Simulation summary

r²SCAN+rVV10 with HSE06 band edges predicts that a Ni atom occupying a Mg lattice site in wurtzite magnesium telluride has a full width at half maximum of the emission band at 300 K for hole capture at charge -1 of 0.25 eV.
HSE gives RbPrBeF6 (No. 11) (remark: 4f levels left out) a calculated lowest direct bandgap of 9.62 eV.
HSE predicts that a CaZn2As2(10-11) slab (No. 164) (top layer Zn, then As, from the bulk band edges) has a surface ionisation energy of 4.07 eV.
r²SCAN gives a Heusler Ru2MnSn(111) slab (top layer a half layer of Mn, then Ru) a site-projected magnetic moment of the outermost Mn atoms of 4.01 μB.
r²SCAN shifted to the HSE06 gap predicts that cubic KCdF3 (Pm-3m) has a direct absorption edge (α = 10 μm⁻¹) of 7.34 eV, a direct optical absorption coefficient α at λ = 589 nm of 0.00 per μm and a limiting efficiency of a 0.5-micrometre-thick solar cell based on the direct absorption spectrum of 0.0 %.
r²SCAN predicts that Co2FeAl (No. 225) (remark: not an altermagnet) has a transport spin polarization for the optimal current direction of 0.00 %, a largest altermagnetic band splitting of 0.00 eV and an average AM spin splitting of 0.000 eV.
r²SCAN gives Sc6PdP2Se3 (C2/m) a per-atom electron population of the occupied Se(4p) states of 4.8 and a selenium 4p band centre (filled states only, Fermi level at zero) of -4.69 eV.
r²SCAN gives La3AuIn3Ge2 (P-62m) a per-atom electron population of the occupied La(5d) states of 2.2, a lanthanum 5d band centre (filled states only, Fermi level at zero) of -2.36 eV, a per-atom electron population of the occupied La(4f) states of 0.2, a lanthanum 4f band centre (filled states only, Fermi level at zero) of -1.75 eV, a per-atom electron population of the occupied Au(5d) states of 9.5 and a gold 5d band centre (filled states only, Fermi level at zero) of -5.27 eV.